Calculations on AlBr3 (space group P21/c) with MS2 (remark: it relaxed far from the starting structure) yield a calculated least direct gap of 5.05 eV.
Calculations on monoclinic Cr1 Ge24 Pt11 (space group P2/m, monoclinic) with DFT (r2SCAN) yield a magnetic moment of 0.00 μB/atom.
Calculations on Mg3Ag4 (space group I4/mmm) with DFT (r2SCAN) yield a bulk modulus of 74 GPa.
Calculations on rhombohedral Al4 Co2 Mn1 (space group R-3m, rhombohedral) with DFT (PBEsol) (remark: not the ground state) yield a lowest optical phonon at the zone centre (negative if imaginary) of 146.0 cm⁻¹.
With r2SCAN+SOC, we obtain for monoclinic ordered VGa0.25Al0.75 (space group C2/m, monoclinic) a magnetic anisotropy constant of 0.27 MJ/m³ and a magnetic anisotropy energy of 0.049 meV per magnetic atom.
With DFT (r2SCAN), we obtain for cubic Ba1 O3 Tc1 (space group Pm-3m, cubic) a volume of 13.1 Å³/atom.
With DFT (r2SCAN), we obtain for trigonal H2 P1 S1 U2 (space group P-3m1, trigonal) a states at the Fermi level per eV per atom of its element (U 6d) of 0.072, a states at the Fermi level per eV per atom of its element (U 5f) of 0.81, a states at the Fermi level per eV per atom of its element (P 3p) of 0.045, a states at the Fermi level per eV per atom of its element (H 1s) of 0.013 and a states at the Fermi level per eV per atom of its element (S 3p) of 0.065.
Calculations on tetragonal Bi2 Gd1 I1 O4 (space group P4/mmm, tetragonal) (absolute temperature 300 K) with DFT (r2SCAN) yield a median free path (heat carriers) of 22 nm, a median speed (heat carriers) of 1.9 km/s and a median lifetime (heat carriers) of 13 ps.
Calculations on the (110) face of tetragonal O4 V1 W1 (space group I41md, tetragonal) (top layer 2 O, then VW, from the bulk band edges) with hybrid DFT (HSE06) yield a surface ionization energy of 5.65 eV.
Calculations on tetragonal Al3 Ni4 Ti1 (space group P4/mmm, tetragonal) with DFT (r2SCAN) yield a resistivity times mean free path along worst axis of 9.87 ×10⁻¹⁶ Ω m².
With DFT (PBEsol), we obtain for tetragonal Ag4 La5 Si1 (space group P4/mmm, tetragonal) a formation energy of -0.30 eV/atom.
Calculations on HfTiNb (space group C2/m) with DFT (r2SCAN) yield a states at the Fermi level of 1.20 per eV per atom.
Calculations on CsSrF3 (space group R-3c) with DFT (r2SCAN) yield a volume of 21.4 Å³/atom.
Calculations on monoclinic Al1 Cu2 Sr2 (space group C2/c, monoclinic) with DFT (r2SCAN) yield a mean Bader charge (Sr) of 1.27 e, a mean Bader charge (Cu) of -1.35 e and a mean Bader charge (Al) of 0.16 e.
With DFT (r2SCAN), we obtain for gamma-Y2Si2O7 a strongest Raman line of 405 cm-1, a strongest Raman line percent of area of 15, a strongest Raman line efficiency of 17 ×10⁻⁹ per cm per sr, a total Raman efficiency of 110 ×10⁻⁹ per cm per sr and a mean electronic permittivity of 3.09.
Calculations on orthorhombic Ge1 Pb5 Sn2 (space group Cmm2, orthorhombic) with DFT (PBEsol) yield a volume of 37.1 Å³/atom.
With r2SCAN+rVV10, we obtain for a film of orthorhombic Bi2SiO5(100) on M'-GdTaO4(001) a shortest distance across of 2.16 Å.
Calculations on half-Heusler MgNiSb with DFT (r2SCAN) yield an electrons per atom (filled shells, Ni 3d) of 9.1, a band centre from the Fermi level (filled shells, Ni 3d) of -1.71 eV, an electrons per atom (filled shells, Sb 5s) of 1.7, a band centre from the Fermi level (filled shells, Sb 5s) of -9.81 eV, an electrons per atom (filled shells, Sb 5p) of 4.2 and a band centre from the Fermi level (filled shells, Sb 5p) of -3.37 eV.
Calculations on monoclinic Ce1 Cu2 Li2 S4 (space group C2/m, monoclinic) with DFT (r2SCAN) yield a formation energy of -1.26 eV/atom.
With DFT (r2SCAN), we obtain for rhombohedral Co1 Dy1 H6 (space group R-3m, rhombohedral) an electron density of states mass of 2.3 m_e, an effective density of conduction states at 300 K of 8.7e+19 per cm³, a distance to the next conduction band of 2.74 eV, a hole mass of 0.50 m_e, a hole density of states mass of 0.88 m_e and an effective density of valence states at 300 K of 2.1e+19 per cm³.
Calculations on tetragonal Ba2 O6 Sn1 Ti1 (space group P4/mmm, tetragonal) with PBE0 yield a calculated band gap of 4.09 eV.
Calculations on orthorhombic Cl2 O11 Te6 (space group Cmcm, orthorhombic) with hybrid DFT (HSE06) yield a calculated least direct gap of 4.20 eV, a calculated band gap with spin-orbit coupling of 4.03 eV and a calculated least direct gap with spin-orbit coupling of 4.11 eV.
Calculations on triclinic Au1 I6 Na1 (space group P-1, triclinic) with r2SCAN+rVV10 yield an elastic constant (C44) of 8.0 GPa, an elastic constant (C55) of 7.7 GPa, an elastic constant (C66) of 8.0 GPa, an elastic constant (C14) of 6.7 GPa, an elastic constant (C15) of -0.2 GPa and an elastic constant (C16) of 0.7 GPa.
With r2SCAN+D3(BJ), we obtain for Sr2CaI6 (space group C2/m) a hole mass (harmonic mean over directions) of 0.800 m_e.